Ca2ZrSnO6 (R3), electrons by r2SCAN+SOC → thermoelectric power at 600 K and a carrier density of 1e+18 cm⁻³ -652 uV/K, thermoelectric power at 600 K and a carrier density of 1e+19 cm⁻³ -454 uV/K, thermoelectric power at 600 K and a carrier density of 1e+20 cm⁻³ -261 uV/K, thermoelectric power at 600 K and a carrier density of 1e+21 cm⁻³ -103 uV/K
Hf₃ZrO₈ (P1, No. 1), n-type carriers by HSE06+SOC → thermoelectric power at 600 K and a carrier density of 1e+18 cm⁻³ -760 uV/K, thermoelectric power at 600 K and a carrier density of 1e+19 cm⁻³ -561 uV/K, thermoelectric power at 600 K and a carrier density of 1e+20 cm⁻³ -365 uV/K, thermoelectric power at 600 K and a carrier density of 1e+21 cm⁻³ -183 uV/K
CdBeSe2 (Pna21), electrons by HSE06+SOC → thermoelectric power at 600 K and a carrier density of 1e+18 cm⁻³ -373 uV/K, thermoelectric power at 600 K and a carrier density of 1e+19 cm⁻³ -187 uV/K, thermoelectric power at 600 K and a carrier density of 1e+20 cm⁻³ -59 uV/K
CsPdCl₃ (Ibam, No. 72), valence-band holes by r2SCAN+SOC (remark: The undoped crystal's own electrons and holes change the coefficient by 10 μV/K or more up to 10¹⁸ per cm³ at 900 K, and the second set's often at heavier doping and lower temperature too. Those values hang on the gap, and on giving electrons and holes the same relaxation time. r2SCAN usually makes a gap too narrow. HSE06 gives these bands a gap of 3.05 eV; The holes are so heavy that they may hop rather than move in bands, which the calculation assumes) → thermoelectric power at 600 K and a carrier density of 1e+18 cm⁻³ 775 uV/K, thermoelectric power at 600 K and a carrier density of 1e+19 cm⁻³ 577 uV/K, thermoelectric power at 600 K and a carrier density of 1e+20 cm⁻³ 379 uV/K, thermoelectric power at 600 K and a carrier density of 1e+21 cm⁻³ 184 uV/K
safflorite (cobalt diarsenide) (Pnnm, No. 58), valence-band holes by r2SCAN+SOC (remark: The undoped crystal's own electrons and holes change the coefficient by 10 μV/K or more up to 10²¹ per cm³ at 300 K, up to 10²¹ at 600 K and up to 10²¹ at 900 K, and the second set's often at heavier doping and lower temperature too. Those values, of which some even have their sign reversed, hang on the overlap, and on giving electrons and holes the same relaxation time. r2SCAN can close a real gap. HSE06 gives these bands no gap) → thermoelectric power at 600 K and a carrier density of 1e+18 cm⁻³ -15 uV/K, thermoelectric power at 600 K and a carrier density of 1e+19 cm⁻³ -15 uV/K, thermoelectric power at 600 K and a carrier density of 1e+20 cm⁻³ -15 uV/K, thermoelectric power at 600 K and a carrier density of 1e+21 cm⁻³ -16 uV/K
HoAgTe₂ (P-42₁m, No. 113), valence-band holes by r2SCAN+SOC (remark: The undoped crystal's own electrons and holes change the coefficient by 10 μV/K or more up to 10¹⁸ per cm³ at 900 K, and the second set's often at heavier doping and lower temperature too. Those values hang on the gap, and on giving electrons and holes the same relaxation time. r2SCAN usually makes a gap too narrow. In the DFT code and without spin-orbit coupling, HSE06 gives these bands a gap of 1.42 eV) → thermoelectric power at 600 K and a carrier density of 1e+18 cm⁻³ 538 uV/K, thermoelectric power at 600 K and a carrier density of 1e+19 cm⁻³ 345 uV/K, thermoelectric power at 600 K and a carrier density of 1e+20 cm⁻³ 177 uV/K, thermoelectric power at 600 K and a carrier density of 1e+21 cm⁻³ 74 uV/K
Ca₂PtO₄ (Pbam, No. 55), n-type carriers by HSE06+SOC → thermoelectric power at 600 K and a carrier density of 1e+18 cm⁻³ -728 uV/K, thermoelectric power at 600 K and a carrier density of 1e+19 cm⁻³ -529 uV/K, thermoelectric power at 600 K and a carrier density of 1e+20 cm⁻³ -332 uV/K, thermoelectric power at 600 K and a carrier density of 1e+21 cm⁻³ -146 uV/K
calcium titanium oxide (Cmcm, No. 63), n-type carriers by r2SCAN+SOC → thermoelectric power at 600 K and a carrier density of 1e+18 cm⁻³ -697 uV/K, thermoelectric power at 600 K and a carrier density of 1e+19 cm⁻³ -500 uV/K, thermoelectric power at 600 K and a carrier density of 1e+20 cm⁻³ -306 uV/K, thermoelectric power at 600 K and a carrier density of 1e+21 cm⁻³ -138 uV/K